Calculations on the (10-11) face of rhombohedral P2SrZr (R-3m) (terminated by half a plane of Sr, with P beneath) with r2SCAN meta-GGA yield a direction-averaged surface stress (tensile positive) of 0.5 N/m.
With vdW-DF-cx, we obtain for B2 iron monoaluminide an elastic constant C33 of 275 GPa, an elastic constant C44 of 149 GPa and an elastic constant C66 of 149 GPa.
Calculations on tetragonal Li2O4PbZn (I-42m) (in the unit cell of Li2CdPbO4) with HSE06 hybrid DFT yield a calculated band gap of 1.9 eV.
With r2SCAN with spin–orbit coupling, we obtain for electrons in SrAl2(PO4)2F2 (P212121) a Seebeck coefficient (1e+18 cm⁻³ doping, 900 K) of -582 μV K⁻¹, a Seebeck coefficient (1e+19 cm⁻³ doping, 900 K) of -385 μV K⁻¹, a Seebeck coefficient (1e+20 cm⁻³ doping, 900 K) of -194 μV K⁻¹ and a Seebeck coefficient (1e+21 cm⁻³ doping, 900 K) of -60 μV K⁻¹.
With r2SCAN+rVV10, we obtain for monoclinic CaK2Se4Th (P2/m) (T = 300 K) a lattice contribution to the thermal conductivity of 2.7 W/(m·K), an isotopically pure lattice thermal conductivity of 2.7 W/(m·K), a phonon thermal conductivity κph in grains of size 100 nm of 2.0 W/(m·K), a phonon thermal diffusivity Dph of 2.0 mm²/s, a volumetric specific heat at constant volume of 1.32 MJ/(m³ K) and a heat-capacity-weighted anharmonic linewidth (% of frequency) of 1.4.
With r2SCAN with spin–orbit coupling, we obtain for conduction electrons in monoclinic InLa2O6Y (P21/c) a Seebeck coefficient (1e+18 cm⁻³ doping, 600 K) of -532 μV K⁻¹, a Seebeck coefficient (1e+19 cm⁻³ doping, 600 K) of -337 μV K⁻¹, a Seebeck coefficient (1e+20 cm⁻³ doping, 600 K) of -162 μV K⁻¹ and a Seebeck coefficient (1e+21 cm⁻³ doping, 600 K) of -65 μV K⁻¹.
With r2SCAN meta-GGA, we obtain for Y3Pd3Ga8 (C2/m) a resistivity–mean free path product along the worst axis of 37.4 ×10⁻¹⁶ Ω m².
Calculations on monoclinic Sb3Sr3V (C2/m) with HSE06 hybrid DFT (remark: the magnetic order is undecided) yield a net magnetization of 0.0 μB/atom.
With r2SCAN meta-GGA, we obtain for MgZrIrAl (F-43m) a stiffness coefficient c11 of 199 GPa, a stiffness coefficient c12 of 126 GPa and a stiffness coefficient c44 of 102 GPa.
With r2SCAN meta-GGA, we obtain for Sc3Rh2Ge4 (C2/m) a stiffness coefficient c44 of 50.0 GPa, a stiffness coefficient c55 of 56.8 GPa, a stiffness coefficient c66 of 73.7 GPa, a stiffness coefficient c15 of -0.6 GPa, a stiffness coefficient c25 of -6.7 GPa and a stiffness coefficient c35 of -44.0 GPa.
With r2SCAN with spin–orbit coupling, we obtain for conduction electrons in monoclinic Ca2FN2 (C2/c) (remark: The undoped crystal's own electrons and holes change the coefficient by 10 μV/K or more up to 10²¹ per cm³ at 300 K, up to 10²¹ at 600 K and up to 10²¹ at 900 K, and the second set's often at heavier doping and lower temperature too. Those values, of which some even have their sign reversed, hang on the overlap, and on giving electrons and holes the same relaxation time. r2SCAN can close a real gap. HSE06 gives these bands no gap) a Seebeck coefficient (1e+18 cm⁻³ doping, 900 K) of -3 μV K⁻¹, a Seebeck coefficient (1e+19 cm⁻³ doping, 900 K) of -3 μV K⁻¹, a Seebeck coefficient (1e+20 cm⁻³ doping, 900 K) of -2 μV K⁻¹ and a Seebeck coefficient (1e+21 cm⁻³ doping, 900 K) of 5 μV K⁻¹.
Calculations on tetragonal LaO4Pt2 (I41/a) with r2SCAN, from the optical spectrum yield a Drude plasma energy ħω_p of 2.79 eV.
With r2SCAN meta-GGA, we obtain for the 119Sn Mössbauer effect in tetragonal Au4Ba2Ge3Sn (P-4m2) a chemical isomer shift of tin relative to SnO2 or CaSnO3 of 2.16 mm/s, an electric quadrupole splitting at the tin nucleus of 1.11 mm/s, a Sn-site Vzz of -13.4 ×10²¹ V/m² and an EFG asymmetry (Sn) of 0.00.
Calculations on tetragonal Co2RhV2 (P4/mbm) with r2SCAN meta-GGA yield a 3d-projected local density of states at the Fermi level per eV per vanadium atom of 0.66, a 3d-projected local density of states at the Fermi level per eV per cobalt atom of 0.55 and a 4d-projected local density of states at the Fermi level per eV per rhodium atom of 0.53.
With r2SCAN meta-GGA, we obtain for tetragonal Ag3Zr2 (P4/nmm) (-2% biaxial strain parallel to (100)) (remark: without LO-TO splitting) a highest Γ-point phonon frequency of 220 cm^-1.
Calculations on Ca9Mg9Pd16Au2Si18 (Cm) (close pair) with HSE06 hybrid DFT (remark: doubtful: it includes the strain energy of another functional's geometry) yield an energy of the pair relative to the two isolated defects of 0.045 eV.